Computed values

At the HSE06 with spin–orbit coupling level, holes in HgBr2 (P-3m1) shows a Seebeck coefficient S at T = 300 K and doping concentration 1e+18 cm⁻³ of 542 μV K⁻¹, a Seebeck coefficient S at T = 300 K and doping concentration 1e+19 cm⁻³ of 351 μV K⁻¹, a Seebeck coefficient S at T = 300 K and doping concentration 1e+20 cm⁻³ of 211 μV K⁻¹ and a Seebeck coefficient S at T = 300 K and doping concentration 1e+21 cm⁻³ of 129 μV K⁻¹.
At the HSE06 level, the N_O–Hᵢ pair in anatase titanium(IV) oxide shows a pairing energy (Fermi level at the conduction band minimum, positive = bound) of 0.54 eV and a pairing energy (neutral defects, positive = bound) of 2.51 eV.
According to r2SCAN+rVV10, SrGe3Cl8 (Cm) has a mh* along b of 0.22 m₀ and an effective hole mass along the crystallographic c axis of 2.7 m₀.
At the HSE06 level, Sn_Bi in Bi₂WO₁₀Te₂ (C2/c) shows a transition level (-1/+1) above Ev of 2.05 eV and a transition level (-1/+1) below Ec of 1.86 eV.
At the r2SCAN level, InBeF₃ (Pnma) shows a mean Bader basin volume V_Bader of Be of 1.3 Å3, a mean Bader basin volume V_Bader of In of 25.2 Å3 and a mean Bader basin volume V_Bader of F of 15.4 Å3.
At the r2SCAN level, the (103) surface of SrNi2Ge2 (I4/mmm) (ending in Ni over Ge) shows a work function φ of 3.52 eV.
At the r2SCAN+rVV10 level, CuV4Te8 (F-43m) shows a first-neighbor distance r(Cu–Te) of 2.54 Å and a first-neighbor distance r(V–Te) of 2.65 Å.
At the r2SCAN with spin–orbit coupling level, LaCo5P3 (Cmcm) shows a magnetization due to electron spin of 0.32 T.
According to r2SCAN, Mn₆ScGe₆ (P6/mmm) has a reflectance at 450 nm of 47 %, a reflectance at 550 nm of 48 %, a reflectance at 633 nm of 56 % and a reflectance at 650 nm of 56 %.
At the r2SCAN+U level, monoclinic MnCuO₂ (at 600 K) shows a frequency at which the normalised accumulated lattice thermal conductivity reaches 50% of 69 1/cm and a frequency at which the normalised accumulated lattice thermal conductivity reaches 90% of 253 1/cm.
At the r2SCAN level, MnLaCaC₂ (Pnma) shows a bulk elastic modulus of 76 GPa.
At the HSE12s level, Mg4BC (P-3m1) (P-3m1 order with 0% unlike pairs) (remark: doubtful: it includes the strain energy of another functional's geometry) shows an energy relative to the ordered P3m1 structure of 223.1 meV per atom.
According to HSE06, PtCaO₃ (P6₃mc) has an electron effective mass m* of 2.59 m₀.
At the r2SCAN level, Sr2Au3Al6 (P-62m) shows a plasma energy of 3.77 eV, a Fermi-surface rms average of vF of 5.64 ×10⁵ m/s, an electrical resistivity times electron MFP of 21.2 ×10⁻¹⁶ Ω m², a ħω_p,min of 3.20 eV, a maximum plasma energy ħω_p of 4.71 eV and a product of bulk resistivity and mean free path (ρ0λ) along the optimal axis of 12.7 ×10⁻¹⁶ Ω m².
According to r2SCAN, Ag₅SeO₄F₂ (Amm2) has a CIE L* of 29, a CIE 1976 a* coordinate of -1, a b* coordinate in CIELAB colour space of -13 and a CIELAB chroma of 13.
At the r2SCAN+U+rVV10 level, TiGaTl₂Cl₆ (P1̄) shows a first-neighbor distance r(Ti–Cl) of 2.42 Å, a first-neighbor distance r(Ga–Cl) of 2.89 Å and a first-neighbor distance r(Tl–Cl) of 3.17 Å.
According to r2SCAN, SnCrPtO₆ (P4₂nm) has a bulk elastic modulus of 237 GPa.
At the r2SCAN level, Cu₂Pd₅Y₃ (P4/mbm) shows a N(EF) of 0.43 per eV per atom.
According to r2SCAN, the Sc₆GeTe₅ (101̄) surface (C2/m) (Sc termination above Sc₄GeTe₅) has a γ_surf of 0.47 J m⁻².
According to OFR2, In_Sn in paolovite (SnPd₂) (1 in 8) (remark: doubtful: it includes the strain energy of another functional's geometry) has a substitutional energy of -0.15 eV.
According to r2SCAN with spin–orbit coupling, In₂CaBa₂O₆ (I4/mmm) has an intrinsic Seebeck coefficient at 900 K with DOS scattering of -816 μV K⁻¹.
At the r2SCAN shifted to the HSE06 gap level, MoMgCa₂N₄ (Pmn2₁) shows an index of refraction along a at a wavelength of 589 nm of 2.43, a RI at 589 nm (along b) of 2.40 and a refractive index at 589 nm for light polarized along c of 2.38.
According to r2SCAN, KPt4Ge4 (I422) has a plasma energy of 3.22 eV, a Fermi-surface rms average of vF of 7.49 ×10⁵ m/s, an electrical resistivity times electron MFP of 35.6 ×10⁻¹⁶ Ω m², a ħω_p,min of 3.08 eV, a maximum plasma energy ħω_p of 3.50 eV and a product of bulk resistivity and mean free path (ρ0λ) along the optimal axis of 29.8 ×10⁻¹⁶ Ω m².
According to r2SCAN+rVV10, Sn4I7Br (P3m1) has a DOS-weighted average of E − E_VBM over occupied Br 4p states of -2.87 eV.